## CuHg2GaS4 in I-4, Cu vacancy
DFT-HSE06 results
transition level above valence band (0/-1): 0.02 eV
transition level below conduction band (0/-1): 0.95 eV

## zinc-blende CdSe in F-43m, Se on Cd's site
DD-RSH-CAM results
transition level above valence band (+2/+1): 0.44 eV
transition level below conduction band (+2/+1): 1.58 eV
transition level above valence band (+1/0): 0.83 eV
transition level below conduction band (+1/0): 1.19 eV
transition level above valence band (0/-1): 1.89 eV
transition level below conduction band (0/-1): 0.12 eV

## HgLiCsTe₂ in I4̄m2, tetragonal, F dopant on a Te site
DFT-HSE06 results
remark: further charges may be stable
transition level above valence band (+1/-1): 1.46 eV
transition level below conduction band (+1/-1): 0.05 eV

## YLaTe₃ in Cmcm, orthorhombic, Mg dopant on a La site
r²SCAN+rVV10 with HSE06 band edges results
transition level above valence band (0/-1): 0.02 eV
transition level below conduction band (0/-1): 0.55 eV

## TbLiSe₂ in R3̄m, rhombohedral, antisite Tb on the Li sublattice
r²SCAN with HSE06 band edges results
remark: further charges may be stable; 4f levels left out
transition level above valence band (+2/+1): 2.24 eV
transition level below conduction band (+2/+1): 0.06 eV
transition level above valence band (+1/0): 2.29 eV
transition level below conduction band (+1/0): 0.02 eV

## WMoSe4 in P-6m2, interstitial H
DD-RSH-CAM results
transition level above valence band (+1/0): 1.35 eV
transition level below conduction band (+1/0): 0.06 eV

## Ba2ZrTiO6 in Fm-3m, Zr on Ba's site
r²SCAN with HSE06 band edges results
remark: further charges may be stable
transition level above valence band (+2/+1): 3.68 eV

## K4B10O15(OH)4 in C2/c, Ge on B's site, site 8f at 0.04 0.34 0.83
DFT-HSE06 results
transition level above valence band (+1/-1): 4.39 eV
transition level below conduction band (+1/-1): 2.62 eV

## Ca₈SrAs₆ in R3̄, rhombohedral, missing Sr atom
r²SCAN+rVV10 with HSE06 band edges results
transition level above valence band (0/-1): 0.04 eV
transition level below conduction band (0/-1): 2.01 eV
transition level above valence band (-1/-2): 0.16 eV
transition level below conduction band (-1/-2): 1.89 eV

## VOF₃ in P2₁/c, monoclinic, missing O atom
DFT-HSE06 results
remark: further charges may be stable
transition level above valence band (+2/+1): 0.55 eV
transition level below conduction band (+2/+1): 4.85 eV
transition level above valence band (+1/0): 3.36 eV
transition level below conduction band (+1/0): 2.04 eV

## B-type Y₂O₃, N dopant on an O site, 2a position with (x, y, z) = (0, 0, 0)
DFT-HSE06 results
remark: further charges may be stable
transition level above valence band (+3/0): 1.50 eV
transition level below conduction band (+3/0): 4.11 eV
transition level above valence band (0/-1): 2.00 eV
transition level below conduction band (0/-1): 3.61 eV

## rutile SnO₂ in P4₂/mnm, tetragonal, Zn dopant on a Sn site neighboring a Zn dopant on a Sn site
PBE0 results
remark: Zn_Sn–Zn_Sn(-4) may not be converged
transition level above valence band (-3/-4): 3.13 eV

## Be₂RbP₃O₁₀ in C2/c, monoclinic, Al dopant on a Be site
DFT-HSE06 results
transition level above valence band (+1/-1): 5.37 eV
transition level below conduction band (+1/-1): 2.23 eV

## α-SnO, Sb dopant on a Sn site
DFT-HSE06 results
remark: further charges may be stable
transition level above valence band (+1/0): 0.30 eV
transition level below conduction band (+1/0): 0.01 eV

## CdZn4Te4Se in Imm2, Cd vacancy
DD-RSH-CAM results
transition level above valence band (-1/-2): 0.81 eV
transition level below conduction band (-1/-2): 1.68 eV

## Zr₃GeO₈ in I4̄2m, tetragonal, missing O atom, on the 8i (0.21, 0.21, 0.41) site
r²SCAN with HSE06 band edges results
remark: further charges may be stable
transition level above valence band (+2/0): 2.91 eV
transition level below conduction band (+2/0): 2.82 eV
transition level above valence band (0/-1): 5.16 eV
transition level below conduction band (0/-1): 0.56 eV
transition level above valence band (-1/-2): 5.50 eV
transition level below conduction band (-1/-2): 0.22 eV

## ZnBr₂ in I4₁/acd, tetragonal, Cu dopant on a Zn site
r²SCAN+rVV10 with HSE06 band edges results
transition level above valence band (+1/0): 0.36 eV
transition level below conduction band (+1/0): 4.16 eV
transition level above valence band (0/-1): 2.06 eV
transition level below conduction band (0/-1): 2.45 eV

## Ga₂CaSe₄ in I422, tetragonal, interstitial Ga
r²SCAN+rVV10 with HSE06 band edges results
transition level above valence band (+3/+2): 0.10 eV
transition level below conduction band (+3/+2): 2.52 eV
transition level above valence band (+2/+1): 0.16 eV
transition level below conduction band (+2/+1): 2.46 eV
transition level above valence band (+1/0): 2.60 eV
transition level below conduction band (+1/0): 0.02 eV

## O-Ga glass (40 at.% Ga, balance O), interstitial O, mean across sites
DFT-HSE06 results
remark: this method failed its lab check; a learned potential made the glass
transition level above valence band (+1/0): 1.51 eV
transition level below conduction band (+1/0): 2.24 eV
transition level above valence band (0/-1): 2.61 eV
transition level below conduction band (0/-1): 1.14 eV
transition level above valence band (-1/-2): 1.92 eV
transition level below conduction band (-1/-2): 1.83 eV

## m-ZrO₂, Ca dopant on a Zr site neighboring a Mg dopant on a Zr site
DFT-r2SCAN results
remark: the host may rearrange around Ca_Zr–Mg_Zr(-2)
transition level above valence band (-2/-4): 1.21 eV

## Zn2SeS in P3m1, Se vacancy
DD-RSH-CAM results
transition level above valence band (+2/0): 1.49 eV
transition level below conduction band (+2/0): 1.80 eV
transition level above valence band (0/-2): 3.13 eV
transition level below conduction band (0/-2): 0.16 eV

## ferroelectric LiTaO3 in R3c, interstitial N
DD-RSH-CAM results
transition level above valence band (+5/+4): 1.94 eV
transition level below conduction band (+5/+4): 4.74 eV
transition level above valence band (+4/+3): 2.71 eV
transition level below conduction band (+4/+3): 3.97 eV
transition level above valence band (+3/+2): 2.99 eV
transition level below conduction band (+3/+2): 3.69 eV

## Hf7ZrO16 in P-1, interstitial O
DFT-HSE06 results
transition level above valence band (+2/+1): 0.33 eV
transition level below conduction band (+2/+1): 5.25 eV
transition level above valence band (+1/0): 0.88 eV
transition level below conduction band (+1/0): 4.71 eV
transition level above valence band (0/-2): 2.41 eV
transition level below conduction band (0/-2): 3.18 eV

## rock-salt MgO, Au in an interstitial position
r²SCAN with HSE06 band edges results
remark: further charges may be stable
transition level above valence band (+3/+2): 0.83 eV
transition level below conduction band (+3/+2): 5.71 eV
transition level above valence band (+2/+1): 1.13 eV
transition level below conduction band (+2/+1): 5.41 eV
transition level above valence band (+1/0): 5.19 eV
transition level below conduction band (+1/0): 1.35 eV